At the rigid-ion Morse (force field) level, SnSi3O8 (C2/m, #12) shows a unit cell volume (24 atoms) of 220.1 Å³ and a volume per atom of 9.169 Å³.

According to PET-OMat-S (machine-learned potential), AgAl3 (C2/m, #12) has a unit-cell volume of 267.4 Å³ and a number of formula units Z of 4.

At the DFT-r2SCAN level, Cu3TaSeS3 (R3m, #160) shows a unit cell volume (hexagonal axes) of 507.6 Å³ and a number of atoms in the cell of 24.

At the DFT (LDA) level, cubic NbN shows a conventional cell volume of 82.63 Å³, a number of formula units Z of 4 and a volume per atom of 10.33 Å³.

At the DFT-r2SCAN level, wurtzite GaAs shows a unit cell volume (4 atoms) of 90.98 Å³ and a volume per atom of 22.75 Å³.

At the r2SCAN+SOC level, ZnTa3B8 (P6/mmm) shows a unit cell volume (Z = 1) of 110.9 Å³.

According to DFT-PBEsol, Ti2GeSiO8 (C2, #5) has a volume of the conventional unit cell (24 atoms) of 491.3 Å³.

At the r2SCAN+U level, Ba2EuPuO6 (P2_1/c, #14) shows a volume of the unit cell (Z = 2) of 333.4 Å³ and a volume per atom of 16.67 Å³.

At the DFT-r2SCAN level, BaCo2Si2 (I4/mmm) shows a unit cell volume of 186.8 Å³ and a number of formula units Z of 2.

At the PET-OMat-S (machine-learned potential) level, A15 Mo3Si (Pm-3n, #223) shows a unit cell volume of 117.9 Å³ and a number of formula units Z of 2.

According to HSE06+D3, LuCl3 (R-3, #148) has a cell volume V (hexagonal axes) of 669.8 Å³ and a number of atoms in the cell of 24.

According to GFN1-xTB (tight binding), In3GaN4 (P6_3mc, #186) has a volume of the unit cell (16 atoms) of 257.2 Å³.

At the DFT-r2SCAN level, Ti5VCrBi (R3m, #160) shows a conventional cell volume (hexagonal axes, 24 atoms) of 409.4 Å³.

At the MACE-MPA-0 (machine-learned potential) level, ZrVN2 (P4/mmm) shows a conventional cell volume (Z = 1) of 43.04 Å³ and a volume per atom of 10.76 Å³.

According to DFT-PBEsol, BeAu2 (I4/mmm, #139) has a cell volume V (Z = 2) of 84.03 Å³.

According to DFT-PBEsol, Sc6Zn7 (R-3m, #166) has a volume of the unit cell (hexagonal axes, Z = 3) of 687.0 Å³.

At the DFT-r2SCAN level, SrYF5 (Immm, #71) shows a volume of the conventional unit cell (14 atoms) of 276.5 Å³.

At the PET-OMAD-S (machine-learned potential) level, cubic RuSe2 shows a volume of the unit cell (Z = 4) of 206.8 Å³.

According to MS-B86bl, Pd2PtSn (P4/mmm, #123) has a cell volume V (4 atoms) of 63.46 Å³ and a volume per atom of 15.87 Å³.

At the PET-OMat-S (machine-learned potential) level, GaAlBi2 (P3m1, #156) shows a cell volume V (4 atoms) of 135.3 Å³ and a volume per atom of 33.82 Å³.

At the MS1 level, Mg6TiO8 (Fm-3m, #225) shows a cell volume (Z = 4) of 603.4 Å³ and a volume per atom of 10.06 Å³.

According to DFT-PBE, GeSiC2 (R3m, #160) has a conventional cell volume (hexagonal axes) of 143.0 Å³ and a number of formula units Z of 3.

According to DFT-r2SCAN, Pb5TaSb3O15 (P3m1, #156) has a unit cell volume of 323.9 Å³, a number of atoms in the cell of 24 and a volume per atom of 13.50 Å³.

According to r2SCAN+SOC, Zr3O (R-3c, #167) has a unit cell volume (hexagonal axes) of 431.8 Å³ and a number of formula units Z of 6.

According to WC, GaAl3As3Sb (Cm, #8) has a volume of the conventional unit cell of 396.0 Å³ and a number of formula units Z of 2.

According to DFT-r2SCAN, Ag2CuSn (Amm2) has a cell volume V of 145.7 Å³ and a number of atoms in the cell of 8.

According to DFT-PBE, CdHgZnSe3 (P3m1, #156) has a unit-cell volume of 169.6 Å³ and a number of formula units Z of 1.

At the GFN1-xTB (tight binding) level, In4PAs2Sb (R3m, #160) shows a unit-cell volume (hexagonal axes) of 699.6 Å³ and a number of atoms in the cell of 24.

According to GFN1-xTB (tight binding), Al4PSbAs2 (Cm, #8) has a unit cell volume of 357.1 Å³ and a number of atoms in the cell of 16.

At the DFT-r2SCAN level, InBAsSb (Pm, #6) shows a unit cell volume of 183.5 Å³, a number of formula units Z of 2 and a volume per atom of 22.94 Å³.

According to mBEEF, B4NP2As (Pmm2, #25) has a volume of the unit cell (Z = 1) of 84.28 Å³.

At the MACE-MPA-0 (machine-learned potential) level, VGaO3 (Cmcm) (remark: not the ground state) shows a unit cell volume of 210.7 Å³ and a number of atoms in the cell of 20.